{"compound": "Sr3Ag4Ga2", "space_group": "C2/m, No. 12", "method": "DFT-r2SCAN", "free-carrier plasma frequency [eV]": 3.08, "√⟨v_F²⟩ [×10⁵ m/s]": 4.08, "figure of merit ρ_0λ [×10⁻¹⁶ Ω m²]": 23.8, "smallest principal plasma frequency [eV]": 2.32, "plasma frequency along the direction where it is highest [eV]": 3.76, "ρλ along the most favorable axis [×10⁻¹⁶ Ω m²]": 16.9}